First-principles data

compound	symmetry	system	functional	remark	result
MgTe2O5	Pbcn	carbon replacing oxygen, direct coordinates 0 0.44 0.25, Wyckoff symbol 4c	r2SCAN with HSE06 band edges	further charges may be stable	transition level below conduction band (+4/+2) 3.06 eV; transition level above valence band (+2/-1) 1.18 eV; transition level below conduction band (+2/-1) 2.19 eV; transition level above valence band (-1/-2) 1.34 eV; transition level below conduction band (-1/-2) 2.03 eV
Mg3WN4	Pmn2_1	niobium replacing tungsten	r2SCAN with HSE06 band edges	-	transition level below conduction band (+3/+2) 4.65 eV; transition level above valence band (0/-1) 0.99 eV; transition level below conduction band (0/-1) 3.84 eV
RbTmO2	R-3m	fluorine replacing oxygen	r2SCAN with HSE06 band edges	further charges may be stable; 4f levels left out	transition level below conduction band (+1/0) 0.04 eV